Computed values

Q: What does DFT-r2SCAN give for Mn4ZnSnC2 (P-6m2, no. 187)?
A: The orbital-resolved DOS at EF for Mn 3d (eV⁻¹ per Mn atom) is 0.49, the orbital-resolved DOS at EF for Zn 3d (eV⁻¹ per Zn atom) is 0.008, the orbital-resolved DOS at EF for Sn 5s (eV⁻¹ per Sn atom) is 0.12, the orbital-resolved DOS at EF for Sn 5p (eV⁻¹ per Sn atom) is 0.17 and the orbital-resolved DOS at EF for C 2p (eV⁻¹ per C atom) is 0.082.

Task: estimate the DFT-r2SCAN result for Ta2VW5 (I4/mmm, no. 139).
Answer: average atomic basin volume of tantalum from Bader analysis 14.2 Å^3, average atomic basin volume of vanadium from Bader analysis 10.6 Å^3 and average atomic basin volume of tungsten from Bader analysis 17.8 Å^3

Task: estimate the r2SCAN+rVV10 and r2SCAN result for Sb2O2(CO3) (Cm, no. 8).
Answer: highest longitudinal piezoelectric constant e 1.54 C m⁻², longitudinal piezoelectric d constant maximised over direction 62.4 pC/N, highest piezoelectric d constant for shear deformation 58.7 pC/N, absolute value of the hydrostatic piezoelectric charge coefficient 52.7 pC/N, maximum g33 over all directions 402 mV m/N and (k_t²)_max 56.7 %

Task: estimate the DFT-r2SCAN result for YDS (Pnma, no. 62).
Answer: √⟨u²⟩ per Cartesian component for Y at 298 K 0.067 angstrom, √⟨u²⟩ per Cartesian component for Si at 298 K 0.063 angstrom and √⟨u²⟩ per Cartesian component for O at 298 K 0.084 angstrom

Task: estimate the DFT-r2SCAN result for Sc4IrAl (F-43m, no. 216).
Answer: Js 0.032 T and degree of spin polarisation at the Fermi energy 36 %

Q: What does r2SCAN+U give for CaNi2O4 (P-1, no. 2)?
A: The energy above the convex hull is 52 meV/atom and the density is 4.63 g cm⁻³.

Task: estimate the DFT-PBEsol result for ordered HgS0.75Te0.25 (P-4m2, no. 115) (remark: without LO-TO splitting).
Answer: highest-frequency Γ mode without LO–TO splitting 253 1/cm

Q: What does DFT-r2SCAN give for Rh2Pd5Pt5 (C2/m, no. 12)?
A: The minimum Rh–Rh interatomic distance is 2.69 angstrom, the Rh–Pt nearest-neighbor distance is 2.70 angstrom, the Rh–Pd nearest-neighbor distance is 2.71 angstrom, the minimum Pt–Pt interatomic distance is 2.73 angstrom and the Pd–Pt nearest-neighbor distance is 2.75 angstrom.

Task: estimate the DFT-r2SCAN result for Y2GaAlGe (Pmmn, no. 59).
Answer: unscreened Drude plasma frequency ħω_p 2.72 eV, smallest principal value of unscreened ħω_p 2.56 eV, lowest plasmon energy ħω_pl 14.26 eV, plasmonic quality factor −ε1/ε2 at 633 nm 0.07, solar absorptance of an opaque sample 47 % and daylight transmission at 10 nm thickness 32 %

Q: What does r2SCAN+rVV10 shifted to the HSE06 gap give for chalcopyrite zinc tin antimonide?
A: The calculated E_onset − Eg is 0.09 eV, the E_onset (direct absorption, α = 10/μm) is 1.62 eV, the direct-transition absorption coefficient α(589 nm) is 46 per μm and the ideal solar cell efficiency η (thickness L = 0.5 μm, direct absorption) is 16.7 %.

Task: estimate the r2SCAN+rVV10 result for gallium monochloride (C2/m, no. 12).
Answer: m*e (∥ layers) 0.44 mₑ, electron effective mass for density of states calculations 0.61 mₑ, CB effective density of states at 300 K 1.2e+19 per cm³, energy of the next conduction band above the lowest one 0.74 eV, effective mass of holes 0.17 mₑ and hole mass mh along the layers 0.11 mₑ

Task: estimate the r2SCAN+rVV10 result for ZnSbO2Br (P2_1/m, no. 11).
Answer: Zn–O nearest-neighbor distance 1.99 angstrom, Sb–O nearest-neighbor distance 2.01 angstrom and Zn–Br nearest-neighbor distance 2.36 angstrom

Q: What does r2SCAN with HSE06 band edges give for nitrogen-site oxygen (O_{N}) in alpha-strontium cyanamide (growth environment most conducive to this defect, lattice site 4c (0.42, 0.25, 0.32))?
A: The E_form (EF at midgap) is 1.72 eV.

Task: estimate the DFT-r2SCAN result for BaMgPtAg (R3m, no. 160).
Answer: unscreened Drude plasma frequency ħω_p 3.93 eV, smallest principal value of unscreened ħω_p 2.77 eV, lowest plasmon energy ħω_pl 6.17 eV, plasmonic quality factor −ε1/ε2 at 633 nm 0.58, solar absorptance of an opaque sample 43 % and daylight transmission at 10 nm thickness 46 %

Task: estimate the HSE06+SOC result for electrons in the conduction band of Ag2HgSiS4 (I-42m, no. 121).
Answer: thermopower at 900 K for a doping level of 1e+18 cm⁻³ -449 uV/K, thermopower at 900 K for a doping level of 1e+19 cm⁻³ -257 uV/K and thermopower at 900 K for a doping level of 1e+20 cm⁻³ -108 uV/K

Q: What does DFT-r2SCAN give for MnP-type ZrTe (Pnma)?
A: The shear modulus G is 49 GPa and the Young's modulus of elasticity is 125 GPa.

Q: What does HISS give for YRhIn2 (Cmcm, no. 63)?
A: The bulk modulus K is 99 GPa.

Task: estimate the DFT-HSE06 result for K4UO2(PO4)2 (P4_2/nmc, no. 137).
Answer: calculated Eg 4.14 eV

Q: What does DFT-r2SCAN give for ZrNb2Fe4Ni (R3m, no. 160)?
A: The bulk modulus K is 162 GPa.

Task: estimate the DFT-HSE06 result for W5O2N6 (P6_3/mmc, no. 194).
Answer: formation energy from the elements -0.77 eV atom⁻¹

Q: What does DFT-HSE06 give for Rb2SeCl4IBr (I4mm, no. 107) ((110) in-plane biaxial strain of +2.4%)?
A: The calculated Eg is 2.47 eV.

Q: What does DFT-r2SCAN give for Ca2RhIr3Sn4 (P-4m2)?
A: The unscreened Drude plasma frequency ħω_p is 3.59 eV, the smallest principal value of unscreened ħω_p is 2.29 eV, the lowest plasmon energy ħω_pl is 13.94 eV, the plasmonic quality factor −ε1/ε2 at 633 nm is 0.44, the solar absorptance of an opaque sample is 39 % and the daylight transmission at 10 nm thickness is 32 %.

Task: estimate the r2SCAN+U result for Zn2V4O9 (P-1).
Answer: B/G ratio 2.54, P-wave velocity VP 7.68 km/s, transverse sound velocity 3.90 km/s, average sound velocity 4.37 km/s, Debye temperature 603 K and minimum lattice thermal conductivity 1.8 W/(m·K)

Q: What does DFT-HSE06 give for Ag2HfS2Se (C2/m) (+2% uniaxial strain along [010], other dimensions held)?
A: The calculated Eg^dir is 2.112 eV, the energy difference ΔE with respect to the unstrained lattice is 2.586 meV/atom and the axial stress under uniaxial loading (tensile positive) is 1.627 GPa.

Task: estimate the DFT-r2SCAN result for Th2Au3Zn (Imm2, no. 44).
Answer: ħω_p 3.88 eV, Fermi-surface rms average of vF 4.80 ×10⁵ m/s, ρ0 × λ 16.5 ×10⁻¹⁶ Ω m², ωp,min 3.20 eV, largest principal value of ωp 4.75 eV and resistivity scaling figure of merit ρλ for the best axis 11.1 ×10⁻¹⁶ Ω m²

Task: estimate the r2SCAN+U result for monazite-type lanthanum chromate(V).
Answer: bulk modulus K 106 GPa

Q: What does DFT-HSE06 give for the silicon–zinc complex (Si_{Ga}–Zn_{Ga}) in IGZO (P2/m, no. 10) (atomically ordered alloy)?
A: The association energy (EF at the VBM, energy released on pairing) is 0.20 eV, the association energy (EF at midgap, energy released on pairing) is 0.57 eV, the association energy (EF at the CBM, energy released on pairing) is 0.57 eV and the association energy (neutral pair from neutral constituents, energy released on pairing) is 2.94 eV.

Q: What does r2SCAN+SOC give for positive charge carriers (holes) in Ge2Sb2Se5 (P-3m1, no. 164) (remark: The undoped crystal's own electrons and holes change the coefficient by 10 μV/K or more up to 10²⁰ per cm³ at 300 K, up to 10²⁰ at 600 K and up to 10²⁰ at 900 K, and the second set's often at heavier doping and lower temperature too. Those values, of which some even have their sign reversed, hang on the overlap, and on giving electrons and holes the same relaxation time. r2SCAN can close a real gap. HSE06 gives these bands no gap)?
A: The thermopower at 900 K for a doping level of 1e+18 cm⁻³ is -29 uV/K, the thermopower at 900 K for a doping level of 1e+19 cm⁻³ is -27 uV/K and the thermopower at 900 K for a doping level of 1e+21 cm⁻³ is 40 uV/K.

Task: estimate the r2SCAN+rVV10 with HSE06 band edges result for Mo(110) on GaP(110) (remark: this method failed a lab check: a barrier's change between two metals on one substrate).
Answer: electron Schottky barrier 0.957 eV and hole Schottky barrier 1.26 eV
Experimentally, Mo on GaP has a Schottky barrier for electrons of 1.13 eV (300 K, n-type; average where reported values spread).

Task: estimate the r2SCAN+rVV10 result for HfSnBr6 (P-31c, no. 163).
Answer: energy spacing of the two uppermost valence bands 0.00 eV

Q: What does DFT-r2SCAN give for Hf2Pd2Ag2InAl (P-4m2)?
A: The bulk modulus K is 145 GPa.

Task: estimate the DFT-r2SCAN result for Bi6ZnO4(AsO4)4 (P1).
Answer: electron effective mass for density of states calculations 2.4 mₑ, CB effective density of states at 300 K 9.4e+19 per cm³, energy of the next conduction band above the lowest one 0.07 eV, effective mass of holes 8.4 mₑ, effective hole mass for density of states calculations 7.4 mₑ and effective density of states in the valence band at 300 K 5.1e+20 per cm³